triclinic MnAl₃Ge [No. 1] by DFT (r2SCAN) (remark: the magnetic order is undecided) → maximum local moment m_max 3.05 μB, saturation magnetisation μ_0M_s 0.11 T, absolute value of the spin polarization at E_F 0.00 %, energy by which FM order is favored over the best competing order -23 meV per magnetic atom